AgMg2GaSe4 (space group I-42m) | r²SCAN+rVV10 and r²SCAN | frequency of the most intense Raman mode 199 cm^-1 | area percentage of the strongest Raman peak 32 | Raman scattering efficiency S of the strongest mode 630 ×10⁻⁹ per cm per sr | Raman scattering efficiency dS/dΩ summed over all modes 2000 ×10⁻⁹ per cm per sr | orientationally averaged clamped-ion permittivity 5.54
langasite-type SNGS | r2SCAN | frequency of the most intense Raman mode 548 cm^-1 | area percentage of the strongest Raman peak 20 | Raman scattering efficiency S of the strongest mode 43 ×10⁻⁹ per cm per sr | Raman scattering efficiency dS/dΩ summed over all modes 220 ×10⁻⁹ per cm per sr | orientationally averaged clamped-ion permittivity 3.30
Mg3Se2S (space group Cc, monoclinic) | r²SCAN+rVV10 and r²SCAN | frequency of the most intense Raman mode 301 cm^-1 | area percentage of the strongest Raman peak 16 | Raman scattering efficiency S of the strongest mode 9.2 ×10⁻⁹ per cm per sr | Raman scattering efficiency dS/dΩ summed over all modes 58 ×10⁻⁹ per cm per sr | orientationally averaged clamped-ion permittivity 4.10
Ca2TiO(PO4)2 (space group Cc, monoclinic) | r2SCAN | frequency of the most intense Raman mode 135 cm^-1 | area percentage of the strongest Raman peak 12 | Raman scattering efficiency S of the strongest mode 330 ×10⁻⁹ per cm per sr | Raman scattering efficiency dS/dΩ summed over all modes 2800 ×10⁻⁹ per cm per sr | orientationally averaged clamped-ion permittivity 3.50